Simulation summary

Formula & Symmetry & Functional & S_vib(50 K) [J/(mol K)] & S_vib(100 K) [J/(mol K)] & S_vib(200 K) [J/(mol K)] & S_vib(298 K) [J/(mol K)] & S_vib(600 K) [J/(mol K)] & S_vib(1000 K) [J/(mol K)] & experimental value \\
\hline
Y2CoGeO6 & P21/c & r2SCAN+U & 8 & 39 & 117 & 186 & 338 & 460 & - \\
Ag3CrF7 (silver chromium fluoride) & Cm & r2SCAN+U & 51 & 126 & 251 & 343 & 521 & 659 & - \\
tetragonal BiOCl & P4/nmm & r2SCAN+rVV10 & 11.4 & 33.3 & 68.4 & 93.9 & 142.8 & 180.3 & standard entropy = 103 J/(mol K) (298 K) \\
CdZn2Te3 & Cc & r2SCAN+rVV10 & 47.4 & 111.6 & 201.0 & 258.0 & 360.6 & 436.8 & - \\
potassium tetrathiomolybdate (K2MoS4) & Pnma & r2SCAN+rVV10 & 42.7 & 105.7 & 195.3 & 256.2 & 371.7 & 459.9 & - \\
lanthanum oxysulfide (La2O2S) & P63/mmc & r2SCAN & 10.0 & 38.0 & 93.0 & 134.5 & 216.0 & 278.5 & - \\
Zr-Rh-Zn compound Zr4RhZn & P4/mmm & r2SCAN & 24.6 & 80.4 & 166.2 & 222.6 & 324.6 & 400.8 & - \\
Rb2CrF6 (rubidium chromium fluoride) & Fm-3m & r2SCAN+U & 45.0 & 109.8 & 208.8 & 280.8 & 424.8 & 536.4 & - \\
CdIn4I6 (cadmium indium iodide) & P4/mnc & r2SCAN+rVV10 & 187 & 351 & 534 & 642 & 833 & 974 & - \\
CaC2O2N2 & R3c & r2SCAN & 8.4 & 28.0 & 67.9 & 100.8 & 182.0 & 257.6 & - \\
B2 NiSi & Pm-3m & r2SCAN & 5.2 & 17.6 & 41.2 & 58.4 & 91.6 & 116.6 & NiSi (Pnma): standard entropy = 10.634 cal/(mol K) (298 K) \\
thallium manganese chloride (TlMnCl3) & Pnma & r2SCAN+U+rVV10 & 37.5 & 87.5 & 159.5 & 206.0 & 291.5 & 355.0 & - \\